clinosafflorite (cobalt diarsenide) was studied in r²SCAN, where its stiffness coefficient c44 equals 99.2 GPa, its stiffness coefficient c55 equals 83.2 GPa, its stiffness coefficient c66 equals 125 GPa, its stiffness coefficient c15 equals 16.4 GPa, its stiffness coefficient c25 equals -8.1 GPa and its stiffness coefficient c35 equals -46.5 GPa. Within r²SCAN, Ca2AuP2 (space group C2/m) is found to have a stiffness coefficient c46 of -6.0 GPa. Within r²SCAN, Ga2Al (space group C2/m) is found to have a stiffness coefficient c11 of 96.0 GPa, a stiffness coefficient c12 of 49.3 GPa, a stiffness coefficient c13 of 56.2 GPa, a stiffness coefficient c22 of 101 GPa, a stiffness coefficient c23 of 59.5 GPa and a stiffness coefficient c33 of 119 GPa. Within r²SCAN, ScP3O9 (space group Cc) is found to have a stiffness coefficient c46 of 5.0 GPa. ordered MgGe0.5Si0.5N2 (space group Pmn2_1) was studied in r²SCAN, where its stiffness coefficient c44 equals 109 GPa, its stiffness coefficient c55 equals 81.1 GPa and its stiffness coefficient c66 equals 52.2 GPa. SrCa6Zn2 (space group C2/m) was studied in r²SCAN, where its stiffness coefficient c46 equals -3.0 GPa. Within r²SCAN, Sr2MgPd3Al4 (space group P-4m2) is found to have a stiffness coefficient c11 of 79.9 GPa, a stiffness coefficient c12 of 61.7 GPa, a stiffness coefficient c13 of 69.1 GPa, a stiffness coefficient c33 of 92.7 GPa, a stiffness coefficient c44 of 32.6 GPa and a stiffness coefficient c66 of 25.9 GPa. Within r²SCAN, CaNi4Ge (space group Cmmm) is found to have a stiffness coefficient c44 of 56.2 GPa, a stiffness coefficient c55 of 83.5 GPa and a stiffness coefficient c66 of 57.4 GPa. Within r²SCAN, CsHS2O7 (space group P-1) is found to have a stiffness coefficient c45 of -0.9 GPa, a stiffness coefficient c46 of 1.2 GPa and a stiffness coefficient c56 of -3.1 GPa. LaPdAuGe2 (space group P4/nmm) was studied in r²SCAN, where its stiffness coefficient c11 equals 171 GPa, its stiffness coefficient c12 equals 63.8 GPa, its stiffness coefficient c13 equals 93.0 GPa, its stiffness coefficient c33 equals 161 GPa, its stiffness coefficient c44 equals 52.2 GPa and its stiffness coefficient c66 equals 29.7 GPa. Within r²SCAN+rVV10, La4CSe2S (space group P2/m) is found to have a stiffness coefficient c11 of 138 GPa, a stiffness coefficient c12 of 43.8 GPa, a stiffness coefficient c13 of 63.5 GPa, a stiffness coefficient c22 of 141 GPa, a stiffness coefficient c23 of 61.6 GPa and a stiffness coefficient c33 of 127 GPa. ordered Mg0.5Zn0.5TiO3 (space group C2/c) was studied in r²SCAN, where its stiffness coefficient c46 equals 20.8 GPa. Within r²SCAN, Ti2CoRhBi2 (space group Pm) is found to have a stiffness coefficient c44 of 58.0 GPa, a stiffness coefficient c55 of 58.0 GPa, a stiffness coefficient c66 of 50.4 GPa, a stiffness coefficient c15 of 7.6 GPa, a stiffness coefficient c25 of -6.2 GPa and a stiffness coefficient c35 of 0.2 GPa. Ca3YSe4 (space group Cmmm) was studied in r²SCAN+rVV10, where its stiffness coefficient c44 equals 30.7 GPa, its stiffness coefficient c55 equals 65.0 GPa and its stiffness coefficient c66 equals 30.7 GPa. La6Al2Ge (space group P-62m) was studied in r²SCAN, where its stiffness coefficient c11 equals 61.9 GPa, its stiffness coefficient c12 equals 32.4 GPa, its stiffness coefficient c13 equals 31.2 GPa, its stiffness coefficient c33 equals 58.7 GPa and its stiffness coefficient c44 equals 19.0 GPa. Within r²SCAN+rVV10, La4AsTeSe2 (space group P2/m) is found to have a stiffness coefficient c46 of 26.1 GPa.